First-principles data

Crystal	Space group	Functional	Result
Cs2SrCdBr6	P-3m1	r2SCAN+rVV10	unit cell volume 370.0 Å³; number of formula units Z 1
Ca8InAl2	Immm	DFT-r2SCAN	unit cell volume (22 atoms) 704.0 Å³
GeS2	Fdd2	r2SCAN+SOC	unit cell volume (72 atoms) 2001 Å³
SrPdSn3	I4mm	DFT (LDA)	unit cell volume 249.0 Å³; number of formula units Z 2